1. Ca3Ag4Al4 (I-43m): DFT (r2SCAN) unscreened free-electron (Drude) plasma energy 2.93 eV, first (lowest) plasmon energy 10.97 eV, localised surface plasmon Q factor (−ε1/ε2) for 633 nm light 0.25, absorptance averaged over the solar spectrum in the opaque limit 39 %, daylight transmission at 10 nm thickness 22 %, average interband contribution to Im(ε) in the 800–2500 nm range 33
2. Ir3ScB3 (No. 176): DFT (r2SCAN) unscreened free-electron (Drude) plasma energy 4.07 eV, lowest principal unscreened plasma frequency 2.08 eV, absorptance averaged over the solar spectrum in the opaque limit 44 %, daylight transmission at 10 nm thickness 24 %, width of the hyperbolic region 0.00 eV, average interband contribution to Im(ε) in the 800–2500 nm range 34
3. V3C2 (No. 63): DFT (r2SCAN) unscreened free-electron (Drude) plasma energy 3.82 eV, lowest principal unscreened plasma frequency 3.37 eV, first (lowest) plasmon energy 11.31 eV, absorptance averaged over the solar spectrum in the opaque limit 41 %, daylight transmission at 10 nm thickness 19 %, width of the hyperbolic region 0.00 eV
4. HfTi3 (P63/mmc): DFT (r2SCAN) unscreened free-electron (Drude) plasma energy 3.64 eV, first (lowest) plasmon energy 9.53 eV, absorptance averaged over the solar spectrum in the opaque limit 40 %, daylight transmission at 10 nm thickness 16 %, width of the hyperbolic region 0.00 eV, average interband contribution to Im(ε) in the 800–2500 nm range 39
5. ScTe5 (Cmcm): r2SCAN+rVV10 unscreened free-electron (Drude) plasma energy 3.75 eV, lowest principal unscreened plasma frequency 0.39 eV, first (lowest) plasmon energy 17.32 eV, localised surface plasmon Q factor (−ε1/ε2) for 633 nm light 0.30, absorptance averaged over the solar spectrum in the opaque limit 49 %
6. La2Y (R-3m): DFT (r2SCAN) unscreened free-electron (Drude) plasma energy 3.22 eV, lowest principal unscreened plasma frequency 3.15 eV, first (lowest) plasmon energy 9.63 eV, localised surface plasmon Q factor (−ε1/ε2) for 633 nm light 0.57, absorptance averaged over the solar spectrum in the opaque limit 32 %, daylight transmission at 10 nm thickness 22 %
7. BaAu2Bi4 (P42/mnm): r2SCAN+rVV10 unscreened free-electron (Drude) plasma energy 3.38 eV, lowest principal unscreened plasma frequency 3.16 eV, first (lowest) plasmon energy 11.35 eV, absorptance averaged over the solar spectrum in the opaque limit 41 %, daylight transmission at 10 nm thickness 17 %, width of the hyperbolic region 0.00 eV
8. SrCaIr2Si2 (P4mm): DFT (r2SCAN) unscreened free-electron (Drude) plasma energy 3.67 eV, lowest principal unscreened plasma frequency 3.33 eV, first (lowest) plasmon energy 13.78 eV, absorptance averaged over the solar spectrum in the opaque limit 54 %, daylight transmission at 10 nm thickness 38 %, width of the hyperbolic region 0.00 eV
9. InZn2Hf (No. 123): DFT (r2SCAN) unscreened free-electron (Drude) plasma energy 5.11 eV, lowest principal unscreened plasma frequency 4.95 eV, first (lowest) plasmon energy 13.56 eV, absorptance averaged over the solar spectrum in the opaque limit 46 %, daylight transmission at 10 nm thickness 19 %, width of the hyperbolic region 0.00 eV
10. Ga2MgCa2 (No. 12): DFT (r2SCAN) unscreened free-electron (Drude) plasma energy 3.70 eV, lowest principal unscreened plasma frequency 3.15 eV, first (lowest) plasmon energy 11.97 eV, localised surface plasmon Q factor (−ε1/ε2) for 633 nm light 0.49, absorptance averaged over the solar spectrum in the opaque limit 40 %, daylight transmission at 10 nm thickness 31 %
11. AuPdSe4 (No. 12): DFT (r2SCAN) unscreened free-electron (Drude) plasma energy 4.91 eV, lowest principal unscreened plasma frequency 3.04 eV, first (lowest) plasmon energy 18.42 eV, localised surface plasmon Q factor (−ε1/ε2) for 633 nm light 0.70, absorptance averaged over the solar spectrum in the opaque limit 28 %, daylight transmission at 10 nm thickness 22 %
12. In3Ni4Y2 (No. 64): DFT (r2SCAN) unscreened free-electron (Drude) plasma energy 3.10 eV, lowest principal unscreened plasma frequency 2.90 eV, first (lowest) plasmon energy 13.15 eV, localised surface plasmon Q factor (−ε1/ε2) for 633 nm light 0.18, absorptance averaged over the solar spectrum in the opaque limit 41 %, daylight transmission at 10 nm thickness 30 %